Within PBEsol, brookite titanium dioxide (space group Pbca) ([100], [001] shear strain component = +2.25%) is found to have a lowest q = 0 optical phonon frequency ν<sub>opt</sub> (minus sign if imaginary) of 118.9 cm^-1.

Within PBEsol, the calcium platinum silicide CaPtSi (space group P4/nmm) is found to have a lowest q = 0 optical phonon frequency ν<sub>opt</sub> (minus sign if imaginary) of 61.15 cm^-1.

Within GFN1-xTB (tight binding), In4PN3 (space group Cm) is found to have a lowest q = 0 optical phonon frequency ν<sub>opt</sub> (minus sign if imaginary) of 40.94 cm^-1.

Within HSE06, the Sr-Pd-Sn compound Sr<sub>2</sub>PdSn<sub>3</sub> (space group Cm) is found to have a lowest q = 0 optical phonon frequency ν<sub>opt</sub> (minus sign if imaginary) of 69.90 cm^-1.

Within r2SCAN, the calcium yttrium gold germanide CaYAu<sub>2</sub>Ge<sub>2</sub> (space group P-3m1) is found to have a lowest q = 0 optical phonon frequency ν<sub>opt</sub> (minus sign if imaginary) of -48.76 cm^-1.

Sr2Mn2OTe2F2 (space group I4/mmm) (-1.5% uniaxial strain along [110]) was studied in HSE06, where its lowest q = 0 optical phonon frequency ν<sub>opt</sub> (minus sign if imaginary) equals 69.96 cm^-1.

the calcium lanthanum tantalum oxide Ca<sub>2</sub>LaTaO<sub>6</sub> (space group R-3) was studied in HSE06, where its lowest q = 0 optical phonon frequency ν<sub>opt</sub> (minus sign if imaginary) equals 122.3 cm^-1.

Ba<sub>2</sub>TiS<sub>2</sub>Te<sub>2</sub> (space group I4/mmm) was studied in SevenNet-l3i5 (machine-learned potential), where its lowest q = 0 optical phonon frequency ν<sub>opt</sub> (minus sign if imaginary) equals 17.19 cm^-1.

Within Stillinger-Weber (force field), Hg<sub>2</sub>Zn<sub>2</sub>Se<sub>3</sub>Te (space group Cm) (+1.2% (001) biaxial strain) is found to have a lowest q = 0 optical phonon frequency ν<sub>opt</sub> (minus sign if imaginary) of 55.28 cm^-1.

the Mg-Ti-Zn compound MgTiZn<sub>6</sub> (space group P4/mmm) was studied in PBEsol, where its lowest q = 0 optical phonon frequency ν<sub>opt</sub> (minus sign if imaginary) equals 90.22 cm^-1, its ab-plane electron-phonon resistivity at 300 K equals 23.41 uOhm cm, its 300 K lattice-scattering resistivity along c equals 21.95 uOhm cm, its electron-phonon coupling strength λ equals 0.527 and its electron mean free path at 300 K equals 4.763 nm.

Within PET-MAD-S 1.6 (machine-learned potential), Ga<sub>3</sub>Al<sub>2</sub>AsSb<sub>4</sub> (space group R3m) (uniaxial ε_[0001] = -2.4%, ε<sub>⊥</sub> = 0) is found to have a lowest q = 0 optical phonon frequency ν<sub>opt</sub> (minus sign if imaginary) of 32.41 cm^-1.

the Ta-Ru-Cu compound TaRu<sub>2</sub>Cu (space group Fm-3m) was studied in PET-OMAD-S (machine-learned potential), where its lowest q = 0 optical phonon frequency ν<sub>opt</sub> (minus sign if imaginary) equals 152.5 cm^-1.

Within N12, the strontium gold arsenide SrAuAs (space group P6<sub>3</sub>/mmc) is found to have a lowest q = 0 optical phonon frequency ν<sub>opt</sub> (minus sign if imaginary) of 41.66 cm^-1.

Within PBEsol, VNb (space group P4/nmm) is found to have a lowest q = 0 optical phonon frequency ν<sub>opt</sub> (minus sign if imaginary) of 118.4 cm^-1.

MgLa<sub>2</sub>SiO<sub>6</sub> (space group R-3) was studied in PBEsol, where its lowest q = 0 optical phonon frequency ν<sub>opt</sub> (minus sign if imaginary) equals 39.69 cm^-1, its orientationally averaged electronic relative permittivity ε<sub>r</sub>,∞ equals 4.742, its static refractive index n(0) averaged over directions equals 2.178 and its double refraction (n<sub>e</sub> − n<sub>o</sub>) equals -0.022.

Within PET-OMat-S (machine-learned potential), the titanium tantalum molybdenum silicide Ti<sub>2</sub>TaMoSi<sub>4</sub> (space group Pmm2) is found to have a lowest q = 0 optical phonon frequency ν<sub>opt</sub> (minus sign if imaginary) of 97.25 cm^-1.